Computed values

PBEsol+DMFT run on Ir2CoZn (P4mm), (110) surface, 3.8 Å film finished: γ = 70.48 mJ/(mol K²)
r2SCAN run on Th(AsO4)F (C2/m) finished: S_vib(50 K) = 15.4 J/(mol K), S_vib(100 K) = 47.6 J/(mol K), S_vib(200 K) = 109.9 J/(mol K), S_vib(298 K) = 159.6 J/(mol K), S_vib(600 K) = 263.9 J/(mol K), S_vib(1000 K) = 347.9 J/(mol K)
r2SCAN run on Cu2PdTe4 (Imma) finished: energy above hull (E_hull) = 68 meV/atom, atomisation energy per atom = 3.12 eV/atom, total density of states (TDOS) at E_F = 0.58 per eV per atom, unrenormalised electronic heat capacity coefficient = 9.66 mJ/(mol K²), crystallographic density D_x = 7.24 g/cm³, formation enthalpy with spin-orbit coupling = -0.128 eV/atom
r2SCAN run on Y2Ag2Ge3 (Cmcm) finished: energy above hull (E_hull) = 42 meV/atom, atomisation energy per atom = 4.24 eV/atom, total density of states (TDOS) at E_F = 0.24 per eV per atom, unrenormalised electronic heat capacity coefficient = 3.92 mJ/(mol K²), crystallographic density D_x = 7.14 g/cm³